Ca5In4Ga [P4/mmm] / r²SCAN / volume of the unit cell: 275.0 Å³ / number of atoms in the cell: 10 / volume per atom: 27.50 Å³
cubic Ba3AsCl3 [Pm-3m] / r2SCAN+rVV10 / unit cell volume (Z = 1): 264.5 Å³
orthorhombic Cs2AgF4 [Cmce] / r²SCAN / cell volume V: 595.3 Å³ / number of formula units Z: 4
rhombohedral CoPt2Ni4 [R3m] / EAM (force field) / unit-cell volume (hexagonal axes, 21 atoms): 252.4 Å³
tetragonal BaSrBiF2 [I4mm] / r2SCAN+rVV10 / unit-cell volume: 254.4 Å³ / number of formula units Z: 2
orthorhombic TiTa [Pmmn] / r²SCAN / volume of the conventional unit cell (8 atoms): 140.9 Å³ / volume per atom: 17.61 Å³
LaYO3 [P3m1] / SevenNet-l3i5 (machine-learned potential) / unit cell volume (5 atoms): 76.53 Å³ / volume per atom: 15.31 Å³
luzonite-type InGa3N4 / SevenNet-0 (machine-learned potential) / cell volume V: 102.0 Å³ / number of formula units Z: 1
Sr7Sb3N2 [I4/mmm] / r2SCAN+rVV10 / conventional cell volume (Z = 2): 708.5 Å³ / volume per atom: 29.52 Å³
tetragonal Sc2ZrGa [P4/mmm] / r²SCAN / volume of the unit cell: 83.84 Å³ / number of formula units Z: 1
tetragonal CrPt2Cd [P4/mmm] / SevenNet-l3i5 (machine-learned potential) / unit cell volume: 64.88 Å³ / number of atoms in the cell: 4
monoclinic Sn5S6 [C2/m] / r2SCAN+D3(BJ) / cell volume V: 569.4 Å³ / number of formula units Z: 2 / volume per atom: 25.88 Å³
Zr5Ir3 [P63/mcm] / r²SCAN / conventional cell volume: 309.0 Å³ / number of atoms in the cell: 16 / volume per atom: 19.31 Å³
tetragonal SrTa19Ru10 [P4/mmm] / r²SCAN / unit cell volume: 507.6 Å³ / number of atoms in the cell: 30
tetragonal K2LiBiCl6 [P4/mmm] / PBE / cell volume V: 318.1 Å³ / number of formula units Z: 1
orthorhombic CuScSnS3 [Cmc2_1] / HSE06 / cell volume V: 492.5 Å³ / number of formula units Z: 4
tetragonal CsK2OCl [P4/mbm] / LDA / unit-cell volume (10 atoms): 264.2 Å³
rhombohedral LiLaTe2 [R-3m] / PBEsol / unit cell volume (hexagonal axes, Z = 3): 362.9 Å³
tetragonal Hg4SnSe5 [I4/mmm] / mBEEF / unit cell volume (20 atoms): 485.9 Å³ / volume per atom: 24.30 Å³
cubic AlV4S8 [F-43m] / MS2 / unit cell volume (Z = 4): 944.3 Å³ / volume per atom: 18.16 Å³
B19 TiPd / EAM (force field) / volume of the conventional unit cell: 66.58 Å³ / number of formula units Z: 2
rhombohedral sodium bismuth tetrafluoride [R-3m] / r²SCAN / unit cell volume (hexagonal axes): 266.8 Å³ / number of formula units Z: 3
monoclinic AlInSSe2 [Cc] / r2SCAN+D3(BJ) / volume of the conventional unit cell (20 atoms): 521.6 Å³ / volume per atom: 26.08 Å³
orthorhombic Nb2Ga5Pd [C222] / MACE-MPA-0 (machine-learned potential) / conventional cell volume: 253.2 Å³ / number of formula units Z: 2
RhZnSn [F-43m] / r²SCAN / unit cell volume: 224.4 Å³ / number of atoms in the cell: 12
trigonal ZrGe2O6 [P-31m] / HSE06 / unit-cell volume: 93.51 Å³ / number of formula units Z: 1 / volume per atom: 10.39 Å³
hexagonal RbScS2 [P6_3/mmc] / r²SCAN / unit cell volume (8 atoms): 194.4 Å³ / volume per atom: 24.31 Å³
orthorhombic Gd2Pt2Zn [Cmmm] / r²SCAN / unit-cell volume: 222.6 Å³ / number of formula units Z: 2
hexagonal HfNbCS [P6_3mc] / MACE-MPA-0 (machine-learned potential) / cell volume V: 113.9 Å³ / number of formula units Z: 2
orthorhombic Ba2AlCrTe5 [Cmc2_1] / r2SCAN+rVV10 / unit-cell volume (36 atoms): 1201 Å³
hexagonal Hf3Te4 [P6_3/m] / r2SCAN+rVV10 / unit cell volume (14 atoms): 402.5 Å³ / volume per atom: 28.75 Å³
orthorhombic LiMg3Zn [Cmcm] / r²SCAN / volume of the unit cell (20 atoms): 374.8 Å³ / volume per atom: 18.74 Å³